r2SCAN meta-GGA predicts that SrZn2Al [Pnma, no. 62] has a hyperbolic window width of 0.00 eV and an avg. Im ε_inter for λ from 800 to 2500 nm of 29.